First-principles data

With r2SCAN+rVV10, we obtain for a Pt(100) contact to monolayer WSSe (S side down) an unrelaxed W$_{sep}$ of 1.494 J m-2, an interlayer distance of 2.259 Å, a work function Φ of the contact of 5.826 eV and a vacuum-level shift ΔE$_{vac}$ upon sheet adsorption of -1.637 eV. Calculations on monolayer MoSi2N4 on Tl(0001) with r2SCAN+rVV10 yield an unrelaxed W$_{sep}$ of 0.329 J m-2, an interlayer distance of 3.41 Å, a work function Φ of the contact of 3.59 eV and a vacuum-level shift ΔE$_{vac}$ upon sheet adsorption of -0.0499 eV. Calculations on a CoSi$_2$(111) contact to monolayer Bi$_2$Se$_3$ with r2SCAN+rVV10 yield an unrelaxed W$_{sep}$ of 0.370 J m-2, an interlayer distance of 2.91 Å, a work function Φ of the contact of 5.216 eV and a vacuum-level shift ΔE$_{vac}$ upon sheet adsorption of -0.168 eV. Calculations on a ZrSiSe contact to monolayer antimonene with r2SCAN+rVV10 yield an unrelaxed W$_{sep}$ of 0.291 J m-2, an interlayer distance of 3.24 Å, a work function Φ of the contact of 4.92 eV and a vacuum-level shift ΔE$_{vac}$ upon sheet adsorption of -0.0388 eV.